First-principles data

crystal  space group  functional  result
YPtAu2  I4/mmm, No. 139  DFT (r2SCAN)  interband contribution to ε2 at 3 eV 14; interband contribution to ε2 at 5 eV 7.9
TaFeRhPt  Pmmm, No. 47  DFT (r2SCAN)  interband contribution to ε2 at 3 eV 24; interband contribution to ε2 at 5 eV 9.5
TiMnCu4Al2  P4/mmm, No. 123  DFT (r2SCAN)  interband contribution to ε2 at 3 eV 13; interband contribution to ε2 at 5 eV 12
MoCrSi4  P4/mmm, No. 123  DFT (r2SCAN)  interband contribution to ε2 at 3 eV 17; interband contribution to ε2 at 5 eV 25
MgZrRh  Pnma  DFT (r2SCAN)  interband contribution to ε2 at 3 eV 15; interband contribution to ε2 at 5 eV 7.2
RhPt2B  Pmmn, No. 59  DFT (r2SCAN)  interband contribution to ε2 at 0.5 eV 106; interband contribution to ε2 at 0.75 eV 88; interband contribution to ε2 at 1 eV 58; interband contribution to ε2 at 1.25 eV 39; interband contribution to ε2 at 1.5 eV 28; interband contribution to ε2 at 2 eV 16
WCr2Ni9  P4/mmm, No. 123  DFT (r2SCAN)  interband contribution to ε2 at 0.5 eV 99; interband contribution to ε2 at 0.75 eV 66; interband contribution to ε2 at 1 eV 47; interband contribution to ε2 at 1.25 eV 40; interband contribution to ε2 at 1.5 eV 38; interband contribution to ε2 at 2 eV 38
Cr4AlSi  P4/mmm, No. 123  DFT (r2SCAN)  interband contribution to ε2 at 0.5 eV 39; interband contribution to ε2 at 0.75 eV 22; interband contribution to ε2 at 1 eV 21; interband contribution to ε2 at 1.25 eV 23; interband contribution to ε2 at 1.5 eV 22; interband contribution to ε2 at 2 eV 23
Y3Ni2Ge4  C2/m, No. 12  DFT (r2SCAN)  interband contribution to ε2 at 0.5 eV 50; interband contribution to ε2 at 0.75 eV 44; interband contribution to ε2 at 1 eV 26; interband contribution to ε2 at 1.25 eV 23; interband contribution to ε2 at 1.5 eV 19; interband contribution to ε2 at 2 eV 12
Sn4Bi  P21/c  r²SCAN+rVV10  interband contribution to ε2 at 0.5 eV 244; interband contribution to ε2 at 0.75 eV 144; interband contribution to ε2 at 1 eV 83; interband contribution to ε2 at 1.25 eV 50; interband contribution to ε2 at 1.5 eV 33; interband contribution to ε2 at 2 eV 19
Sr3Zn3In2  Cmcm, No. 63  DFT (r2SCAN)  interband contribution to ε2 at 3 eV 11; interband contribution to ε2 at 5 eV 3.7
Ni8GaB2  C2/m, No. 12  DFT (r2SCAN)  interband contribution to ε2 at 3 eV 9.5; interband contribution to ε2 at 5 eV 8.1
MnCrS4  P2/m, No. 10  r²SCAN+rVV10  interband contribution to ε2 at 0.5 eV 24; interband contribution to ε2 at 0.75 eV 17; interband contribution to ε2 at 1 eV 13; interband contribution to ε2 at 1.25 eV 12; interband contribution to ε2 at 1.5 eV 8.8; interband contribution to ε2 at 2 eV 8.9
YGa2  I4_1/amd, No. 141  DFT (r2SCAN)  interband contribution to ε2 at 3 eV 14; interband contribution to ε2 at 5 eV 12
Sc5Pd4Ag  P4/mmm, No. 123  DFT (r2SCAN)  interband contribution to ε2 at 0.5 eV 20; interband contribution to ε2 at 0.75 eV 11; interband contribution to ε2 at 1 eV 17; interband contribution to ε2 at 1.25 eV 9.7; interband contribution to ε2 at 1.5 eV 6.6; interband contribution to ε2 at 2 eV 4.9
BaSrZnAl  R3m, No. 160  r²SCAN+rVV10  interband contribution to ε2 at 0.5 eV 50; interband contribution to ε2 at 0.75 eV 39; interband contribution to ε2 at 1 eV 30; interband contribution to ε2 at 1.25 eV 24; interband contribution to ε2 at 1.5 eV 21; interband contribution to ε2 at 2 eV 8.4
Ca3Ir4Ga4  I-43m, No. 217  DFT (r2SCAN)  interband contribution to ε2 at 0.5 eV 78; interband contribution to ε2 at 0.75 eV 51; interband contribution to ε2 at 1 eV 37; interband contribution to ε2 at 1.25 eV 31; interband contribution to ε2 at 1.5 eV 18; interband contribution to ε2 at 2 eV 8.2
La2Pt3AuSb4  P-4m2  DFT (r2SCAN)  interband contribution to ε2 at 0.5 eV 61; interband contribution to ε2 at 0.75 eV 54; interband contribution to ε2 at 1 eV 28; interband contribution to ε2 at 1.25 eV 20; interband contribution to ε2 at 1.5 eV 17; interband contribution to ε2 at 2 eV 19
Sc5MgGa4  P4/mmm, No. 123  DFT (r2SCAN)  interband contribution to ε2 at 0.5 eV 17; interband contribution to ε2 at 0.75 eV 20; interband contribution to ε2 at 1 eV 29; interband contribution to ε2 at 1.25 eV 48; interband contribution to ε2 at 1.5 eV 40; interband contribution to ε2 at 2 eV 24
Nb3RhN  Cmcm, No. 63  DFT (r2SCAN)  interband contribution to ε2 at 0.5 eV 106; interband contribution to ε2 at 0.75 eV 63; interband contribution to ε2 at 1 eV 48; interband contribution to ε2 at 1.25 eV 42; interband contribution to ε2 at 1.5 eV 36; interband contribution to ε2 at 2 eV 27
Ca2NiO3Br  P4/nmm, No. 129  r²SCAN+U+rVV10  interband contribution to ε2 at 3 eV 2.6; interband contribution to ε2 at 5 eV 0.93
orthorhombic palladium monogermanide  -  DFT (r2SCAN)  interband contribution to ε2 at 0.5 eV 44; interband contribution to ε2 at 0.75 eV 34; interband contribution to ε2 at 1 eV 29; interband contribution to ε2 at 1.25 eV 23; interband contribution to ε2 at 1.5 eV 22; interband contribution to ε2 at 2 eV 22
cobalt  Im-3m, No. 229  DFT (r2SCAN)  interband contribution to ε2 at 0.5 eV 8.9; interband contribution to ε2 at 0.75 eV 22; interband contribution to ε2 at 1 eV 19; interband contribution to ε2 at 1.25 eV 3.0; interband contribution to ε2 at 1.5 eV 1.9; interband contribution to ε2 at 2 eV 5.4
Sc3Au4Ga2  C2/m, No. 12  DFT (r2SCAN)  interband contribution to ε2 at 3 eV 12; interband contribution to ε2 at 5 eV 8.6